DFT results

## Al<sub>2</sub>BeO<sub>4</sub> (space group R32, rhombohedral)
DFT-r2SCAN results
net magnetic moment: 0.00 μB per formula unit

## Ni<sub>4</sub>CoMn<sub>2</sub> (space group Imm2, orthorhombic)
HSE12s results
remark: another spin order may be lower
total magnetic moment: 13.17 μB per formula unit

## CuRbSe (space group P6<sub>3</sub>/mmc, hexagonal)
DFT-HSE06 results
net moment: 0.00 μB/formula unit

## Pt<sub>3</sub>Zn<sub>10</sub>O<sub>16</sub> (space group Pmmm, orthorhombic)
DFT-HSE06 results
net magnetic moment: 0.00 μB per formula unit

## W3AsTe5 (space group C2/m)
r²SCAN+rVV10 results
total magnetic moment: 0.00 μB per formula unit

## Na<sub>2</sub>K<sub>2</sub>Se<sub>3</sub>S<sub>3</sub> (space group P1, triclinic)
r²SCAN+rVV10 results
net magnetic moment: 0.00 μB per formula unit

## V<sub>6</sub>BaO<sub>16</sub> (space group Amm2, orthorhombic)
PBE+U results
total spin moment: 0.00 μB per formula unit

## Pb4MgIn2O8 (space group P-1)
DFT-r2SCAN results
total spin moment per formula unit: 0.00 μB

## Co<sub>6</sub>Nb<sub>6</sub>TaC<sub>8</sub> (space group P6/m, hexagonal)
DFT-PBE results
net magnetic moment: 0.00 μB per formula unit

## Nb<sub>2</sub>BaO<sub>6</sub> (space group Pbam, orthorhombic)
DFT-r2SCAN results
total magnetic moment per formula unit: 0.00 μB

## tetragonal RuSrO<sub>3</sub> (space group I4/mcm, tetragonal)
SCAN results
total spin moment per formula unit: 2.00 μB

## Sn<sub>3</sub>Co<sub>8</sub>Ti<sub>3</sub>Hf<sub>2</sub> (space group Pm-3m, cubic)
DFT-r2SCAN results
total magnetic moment: 8.0 μB per formula unit

## ZrIBr (space group Pmn2<sub>1</sub>, orthorhombic)
rev-vdW-DF2 results
magnetic moment: 0.00 μB/formula unit

## Li2ScMnSe4 (space group P2/m)
DFT-PBEsol results
total spin moment per formula unit: 4.0 μB

## ZrScBr<sub>4</sub>F<sub>2</sub> (space group Cmmm, orthorhombic)
r²SCAN+rVV10 results
net magnetic moment: 0.00 μB/formula unit

## AgCuPd<sub>2</sub>Ni<sub>2</sub> (space group P-1, triclinic)
MVS results
remark: another spin order may be lower
total spin moment: 1.79 μB per formula unit

## Cu<sub>5</sub>Co (space group C2/m, monoclinic)
MS2 results
remark: other calculations of this phase find no net moment
total magnetic moment per formula unit: 1.79 μB

## Ru<sub>2</sub>P (space group Pnma, orthorhombic)
DFT-r2SCAN results
total magnetic moment per formula unit: 0.00 μB

## Ni<sub>6</sub>TeO<sub>8</sub> (space group Fm-3m, cubic)
r²SCAN+U results
total spin moment: 0.00 μB per formula unit

## MoGaO<sub>2</sub> (space group P2/m, monoclinic)
DFT-r2SCAN results
total magnetic moment per formula unit: 0.00 μB

## VTiO<sub>4</sub> (space group I-4m2, tetragonal)
TPSS results
magnetic moment: 1.00 μB per formula unit

## Y<sub>2</sub>Sr<sub>2</sub>O<sub>5</sub> (space group Pbam, orthorhombic)
DFT-r2SCAN results
magnetic moment: 0.00 μB per formula unit

## Tc<sub>3</sub>Ti (space group Fm-3m, cubic)
DFT-PBE results
total spin moment: 0.00 μB per formula unit

## SnSc<sub>2</sub>O (space group Pnma, orthorhombic)
DFT-r2SCAN results
magnetic moment: 0.4 μB/formula unit

## L12 Ni<sub>3</sub>Pt (space group Pm-3m, cubic)
DFT-r2SCAN results
net magnetic moment: 2.81 μB/formula unit

## GaPtMn (space group P-6m2, hexagonal)
DFT-r2SCAN results
net magnetic moment: 4.2 μB per formula unit

## Mn<sub>3</sub>CdLi<sub>2</sub>O<sub>8</sub> (space group R-3m, rhombohedral)
DFT-r2SCAN results
remark: another spin order may be lower
total spin moment: 9.00 μB per formula unit

## BaSrCoNiO6 (space group F-43m)
DFT-r2SCAN results
remark: another spin order may be lower
total spin moment per formula unit: 4.57 μB

## MgB<sub>7</sub> (space group Imma, orthorhombic)
DFT-r2SCAN results
total magnetic moment per formula unit: 0.00 μB

## ZnMgO<sub>2</sub> (space group P3m1, trigonal)
DFT-r2SCAN results
net moment per formula unit: 0.00 μB

## SmHO<sub>2</sub> (space group P2<sub>1</sub>/m, monoclinic)
DFT-HSE06 results
remark: other calculations of this phase find no net moment
magnetic moment: 5.0 μB/formula unit

## V<sub>2</sub>AgLiO<sub>4</sub> (space group P2/m, monoclinic)
DFT-PBE results
remark: another spin order may be lower
net moment per formula unit: 4.0 μB